When α-thallium metal is calculated with DFT (PBEsol), the elastic modulus C13 is 29.74 GPa, the elastic modulus C33 is 60.65 GPa, the elastic modulus C44 is 9.62 GPa, the Hill-averaged Poisson ratio is 0.422, the polycrystalline longitudinal sound velocity is 1.918 km s⁻¹ and the polycrystalline shear wave velocity is 0.705 km s⁻¹. In the lab, it shows a C13 of 29.9 GPa (α-Tl, hcp), a C33 of 52.8 GPa (hexagonal, single crystal, 298 K, adiabatic), a C44 of 7.27 GPa (alpha, hcp, single crystal, 295 K, adiabatic), a Poisson's ratio of 0.454 (hcp), a longitudinal speed of sound of 1630 m/s (293 K) and a transverse speed of sound of 480 m/s.
We ran r2SCAN meta-GGA on W2GeSi [P-6m2] and found that its elastic modulus C13 is 190.9 GPa, its elastic modulus C33 is 420.8 GPa, its elastic modulus C44 is 203.7 GPa, its orientationally averaged unscreened plasma frequency is 3.722 eV, its intraband plasma frequency ω_p (E ∥ ab) is 3.202 eV and its c-axis Drude plasma frequency is 4.589 eV.
We ran DFT (PBEsol) on TaIrNiAl [P4mm] and found that its elastic modulus C13 is 174.8 GPa, its elastic modulus C33 is 337.0 GPa, its elastic modulus C44 is 143.1 GPa, its orientationally averaged unscreened plasma frequency is 5.338 eV, its intraband plasma frequency ω_p (E ∥ ab) is 5.620 eV and its ρ × λ (directional average) is 9.426 10⁻¹⁶ Ω m².
When L10 PtZn (at 2.5 GPa) is calculated with DFT (PBEsol), the elastic modulus C13 is 187.0 GPa, the elastic modulus C33 is 254.9 GPa, the elastic modulus C44 is 96.87 GPa, the Hill-averaged Poisson ratio is 0.340, the polycrystalline longitudinal sound velocity is 4.529 km s⁻¹ and the polycrystalline shear wave velocity is 2.230 km s⁻¹.
We ran DFT (PBEsol) on CuAu-ordered GaAlAs2 [P-4m2] (+1.6% uniaxial strain along [001]) and found that its elastic modulus C13 is 48.48 GPa, its elastic modulus C33 is 110.6 GPa, its elastic modulus C44 is 51.76 GPa, its strain energy is 1.373 meV per atom, its uniaxial stress σ (positive in tension) is 1.235 GPa and its Hill-averaged Poisson ratio is 0.252.
When TiWGe2 [P4mm] is calculated with DFT (PBEsol), the elastic modulus C13 is 118.6 GPa, the elastic modulus C33 is 345.7 GPa, the elastic modulus C44 is 81.80 GPa, the orientationally averaged unscreened plasma frequency is 5.067 eV, the intraband plasma frequency ω_p (E ∥ ab) is 5.786 eV and the c-axis Drude plasma frequency is 3.171 eV.
When Al3Ag [P4/mmm] is calculated with DFT (PBEsol), the elastic modulus C13 is 54.81 GPa, the elastic modulus C33 is 169.4 GPa, the elastic modulus C44 is 40.27 GPa, the orientationally averaged unscreened plasma frequency is 9.360 eV, the intraband plasma frequency ω_p (E ∥ ab) is 10.01 eV and the c-axis Drude plasma frequency is 7.899 eV.
We ran DFT (PBEsol) on TaSiC2 [R3m] and found that its elastic modulus C13 is 109.3 GPa, its elastic modulus C33 is 399.9 GPa, its elastic modulus C44 is 49.84 GPa, its orientationally averaged unscreened plasma frequency is 3.830 eV, its intraband plasma frequency ω_p (E ∥ ab) is 3.787 eV and its c-axis Drude plasma frequency is 3.915 eV.
We ran DFT (PBEsol) on ordered Al0.5Ga0.5P [P-4m2] and found that its elastic modulus C13 is 63.73 GPa, its elastic modulus C33 is 131.3 GPa, its elastic modulus C44 is 62.85 GPa, its Hill-averaged Poisson ratio is 0.261, its empirically estimated Vickers hardness is 7.426 GPa and its polycrystalline longitudinal sound velocity is 6.838 km s⁻¹.
When AuCuSn2 [P-3m1] is calculated with DFT (PBEsol), the elastic modulus C13 is 63.66 GPa, the elastic modulus C33 is 174.1 GPa, the elastic modulus C44 is 43.39 GPa, the orientationally averaged unscreened plasma frequency is 7.814 eV, the intraband plasma frequency ω_p (E ∥ ab) is 8.217 eV and the c-axis Drude plasma frequency is 6.938 eV.
We ran DFT (PBEsol) on LaCu2 [P6/mmm] (on the lattice of LaGa2) and found that its elastic modulus C13 is 23.71 GPa, its elastic modulus C33 is 50.58 GPa, its elastic modulus C44 is 5.13 GPa, its Hill-averaged Poisson ratio is 0.430, its polycrystalline longitudinal sound velocity is 2.788 km s⁻¹ and its polycrystalline shear wave velocity is 0.974 km s⁻¹.
When Cd2SSe [P-4m2] (-2.4% biaxial strain in the (001) plane) is calculated with DFT (PBEsol), the elastic modulus C13 is 53.95 GPa, the elastic modulus C33 is 80.92 GPa, the elastic modulus C44 is 22.62 GPa, the strain energy is 4.664 meV per atom, the mean in-plane normal stress in the tension-positive convention is -1.232 GPa and the Hill-averaged Poisson ratio is 0.382.
When ordered AlP0.5As0.5 [I-42d] is calculated with DFT (PBEsol), the elastic modulus C13 is 60.39 GPa, the elastic modulus C33 is 117.5 GPa, the elastic modulus C44 is 55.46 GPa, the Hill-averaged Poisson ratio is 0.273, the empirically estimated Vickers hardness is 6.419 GPa and the polycrystalline longitudinal sound velocity is 6.663 km s⁻¹.
When TiMoN [R3m] is calculated with r2SCAN meta-GGA, the elastic modulus C13 is 173.3 GPa, the elastic modulus C33 is 443.6 GPa, the elastic modulus C44 is 17.78 GPa, the orientationally averaged unscreened plasma frequency is 4.441 eV, the intraband plasma frequency ω_p (E ∥ ab) is 4.472 eV and the c-axis Drude plasma frequency is 4.380 eV.
We ran r2SCAN meta-GGA on HfNbSi [P3m1] and found that its elastic modulus C13 is 100.1 GPa, its elastic modulus C33 is 242.3 GPa, its elastic modulus C44 is 64.16 GPa, its Hill-averaged Poisson ratio is 0.334, its polycrystalline longitudinal sound velocity is 4.734 km s⁻¹ and its polycrystalline shear wave velocity is 2.363 km s⁻¹.
When carborundum [P-6m2] is calculated with DFT (PBEsol), the elastic modulus C13 is 33.26 GPa, the elastic modulus C33 is 532.5 GPa, the elastic modulus C44 is 102.8 GPa, the Hill-averaged Poisson ratio is 0.187, the polycrystalline longitudinal sound velocity is 11.60 km s⁻¹ and the polycrystalline shear wave velocity is 7.193 km s⁻¹. When SiC (4H, P63mc) is measured, the Poisson's ratio is 0.14 (single crystal, 298 K). When SiC (phase not stated) is measured, the transverse speed of sound is 7.57 km/s (typical polycrystalline ceramic, density 3.16 g/cm3). When SiC (α, P63mc) is measured, the longitudinal speed of sound is 12.06 km/s (ceramic, 1% voids, 3.177 g/cm3).